Computed values

Calculations on ordered Mg0.25Hg0.25Zn0.5Te (space group P3m1, trigonal) with DFT (PBEsol) yield a bulk elastic modulus of 43 GPa.
With r²SCAN+rVV10, we obtain for BiLa4NSi (space group Cmcm, orthorhombic) a D(EF) with spin-orbit interaction of 0.53 per eV per atom.
Calculations on AgBaCrTe3 (space group P2_1/m, monoclinic) with r²SCAN+rVV10 yield a convex hull distance ΔE_hull of 29 meV atom⁻¹, an atomisation energy per atom of 3.67 eV/atom, a D_calc of 6.54 g/cm3 and a formation energy per atom including spin-orbit coupling of -0.888 eV/atom.
Calculations on Ca2InLaO (space group P4/mmm, tetragonal) with r2SCAN meta-GGA yield a unit cell dimension a of 4.888 Å, a c lattice constant of 5.078 Å, a D_calc of 4.788 g/cm3, an average nearest-neighbor distance ⟨dNN⟩ of 2.666 Å and an average bond length from In to its 12 closest atoms of 3.502 Å.